First-principles data

CrMg30CaO32 in #123; r2SCAN+U; quadrupole coupling size (Cr): 34.5 MHz; highest NQR line (Cr): 17.2 MHz
CoRu4V5 in #123, biaxial ε∥ = -2.25%, (001) plane; PBEsol+DMFT; largest lasting moment of a d shell in the paramagnet: 0.957 μB; largest instantaneous moment of a d shell: 1.920 μB
Cu3AsS4 in #215; r2SCAN meta-GGA; shear modulus: 31 GPa; Young's modulus: 83 GPa [observed: Cu3AsS4 (phase not stated): shear modulus 47.5 GPa (298 K, ultrasound), Young's modulus 132 GPa (298 K)]
Rb2CeSnSe4 in P2/m; r2SCAN+rVV10; field gradient Vzz (Sn): 1.77 ×10²¹ V/m²; field gradient's asymmetry (Sn): 0.17
ScTi2Cu4 in I4/mmm; r2SCAN meta-GGA; interband ε2 (0.5 eV): 24; interband ε2 (0.75 eV): 23; interband ε2 (1 eV): 35; interband ε2 (1.25 eV): 24; interband ε2 (1.5 eV): 25; interband ε2 (2 eV): 23
PdCaBN in #129; r2SCAN+SOC (remark: The undoped crystal's own electrons and holes change the coefficient by 10 μV/K or more up to 10²⁰ per cm³ at 300 K, up to 10²¹ at 600 K and up to 10²¹ at 900 K, and the second set's often at heavier doping and lower temperature too. Those values, of which some even have their sign reversed, hang on the overlap, and on giving electrons and holes the same relaxation time. r2SCAN can close a real gap. HSE06 gives these bands no gap); undoped Seebeck coefficient (300 K): -3 μV/K; undoped Seebeck coefficient (600 K): -8 μV/K; undoped Seebeck coefficient (900 K): -7 μV/K
Pd2BiF8 in #12; r2SCAN+rVV10; volume: 14.4 Å³ per atom
amorphous Zr37La36Hf27 oxynitride with 10% N; r2SCAN+rVV10 (remark: a learned potential made the glass; this method failed its lab check; its conductivities tend to be low); Allen-Feldman thermal conductivity (100 K): 0.405 W/(m K); Allen-Feldman thermal conductivity (150 K): 0.550 W/(m K); Allen-Feldman thermal conductivity (200 K): 0.654 W/(m K); Allen-Feldman thermal conductivity (250 K): 0.727 W/(m K); Allen-Feldman thermal conductivity (400 K): 0.837 W/(m K); Allen-Feldman thermal conductivity (500 K): 0.869 W/(m K)
CuRu2P4O14 in #2, 600 K; r2SCAN meta-GGA; frequency below which heat is carried (50%): 65 cm-1; frequency below which heat is carried (90%): 234 cm-1
CoSiB2O6 in #148; r2SCAN+U; mean electron effective mass: 25.00 electron masses
RbCuMnSe2 in I-4m2; r2SCAN meta-GGA; Neel temperature: 187 K; mean field temperature: 446 K; Curie Weiss temperature: -429 K; magnon bandwidth: 50 meV; fastest magnon speed: 21 km/s; slowest magnon speed: 0.25 km/s
Ga2Y4O9 in #14, chromium incorporated on the gallium sublattice, at (0.45, 0.17, 0.12) on a 4e lattice site; r2SCAN with HSE06 band edges; transition level above valence band (0/-1): 4.29 eV; transition level below conduction band (0/-1): 1.04 eV; transition level above valence band (-1/-2): 4.30 eV; transition level below conduction band (-1/-2): 1.04 eV; transition level above valence band (-2/-3): 5.00 eV; transition level below conduction band (-2/-3): 0.34 eV
Pb3Sc5 in #193, spin polarisation off; r2SCAN meta-GGA; density: 7.24 g/cm³; cohesive energy: 4.17 eV/atom; states at Fermi level: 0.629 per eV per atom
AlAg2Cl6 in #15; r2SCAN+rVV10; volume: 23.8 Å³ per atom
Bi5Sb3O14 in #2; DFT (PBEsol); formation energy: -1.32 eV per atom
Zr7P4 in C2/m; r2SCAN meta-GGA; bulk modulus: 144 GPa
K2ZrB2O6 in #166; r2SCAN meta-GGA; shear modulus: 40.4 GPa; Young's modulus: 103 GPa; Poisson ratio: 0.28; density: 3.37 g/cm³; hydrostatic bulk modulus: 62.5 GPa; universal anisotropy index: 5.0
Ni2RhPt in P4/mmm; r2SCAN meta-GGA; electrons per atom (filled shells, Ni 3d): 8.7; band centre from the Fermi level (filled shells, Ni 3d): -2.18 eV; electrons per atom (filled shells, Rh 4d): 8.3; band centre from the Fermi level (filled shells, Rh 4d): -2.91 eV; electrons per atom (filled shells, Pt 5d): 9.0; band centre from the Fermi level (filled shells, Pt 5d): -3.67 eV
AuCu3Ag2I8 in #5; r2SCAN meta-GGA; mean distance from Cu to its 4 nearest neighbours: 2.588 Å; mean distance from Au to its 4 nearest neighbours: 2.747 Å
TmO2H2Cl in #62, 300 K; r2SCAN+rVV10; lattice thermal conductivity within one 100 nm grain (b): 6.8 W/(m K); lattice thermal conductivity within one 100 nm grain (c): 3.7 W/(m K)
UAg5Cl12 in #2; r2SCAN+rVV10; spin polarisation of current: -81 %
BSeS in P-1; r2SCAN+rVV10; electron density of states mass: 5.2 m_e; effective density of conduction states at 300 K: 2.9e+20 per cm³; distance to the next conduction band: 0.32 eV; hole mass: 0.87 m_e; hole density of states mass: 1.6 m_e; effective density of valence states at 300 K: 5.3e+19 per cm³
ZrGe in Cmcm; r2SCAN meta-GGA; lowest optical phonon at the zone centre (negative if imaginary): 103.3 cm⁻¹
ScAgBaSe3 in #11, barium-on-scandium antisite defect, optimal growth conditions for forming the defect; r2SCAN+rVV10 with HSE06 band edges; formation energy with Fermi level in mid gap: 1.28 eV
Cu2La3Si4 in #12; r2SCAN meta-GGA; interband ε2 (3 eV): 13; interband ε2 (5 eV): 8.4
(11-20)-oriented K3NaS2O8 surface in #164; r2SCAN+rVV10; surface energy: 0.49 J/m²
AlNaGeSe4 in #82; DFT (PBEsol); lowest optical phonon at the zone centre (negative if imaginary): 55.16 cm⁻¹; mean electronic relative permittivity: 6.101; long-wavelength refractive index (mean over directions): 2.470
Au4AgMg2La in #166; r2SCAN meta-GGA; colour CIELAB (L*): 86; colour CIELAB (a*): -1; colour CIELAB (b*): 6; colour CIELAB (C*): 6
(10-12)-oriented Y5Ge3 surface in #193; r2SCAN meta-GGA; work function: 3.40 eV
GaBa4LiSb4 in #23; HSE06 with spin-orbit coupling; excess of the least direct gap over the band gap by HSE06 with spin-orbit coupling: 0.18 eV; narrowing of HSE06's band gap by spin-orbit coupling: 0.23 eV
Ag4B9Se9 in #2; r2SCAN meta-GGA; electron mass (at 16° from [111]): 0.32 m_e; electron mass (at 9° from [11−1]): 0.52 m_e; electron mass (at 15° from [1−10]): 0.83 m_e
wurtz-kesterite ZnCu2SiS4, fluorine incorporated on the sulfur sublattice, at (0.62, 0.14, 0.99) on Wyckoff site 2a, growth optimized to form this defect; r2SCAN with HSE06 band edges; formation energy with Fermi level at valence band top (charge +1): 0.35 eV; formation energy with Fermi level at valence band top (charge 0): 2.92 eV; formation energy with Fermi level at valence band top (charge -1): 4.20 eV; formation energy with Fermi level at valence band top (charge -2): 7.64 eV; formation energy with Fermi level at valence band top (charge -3): 10.67 eV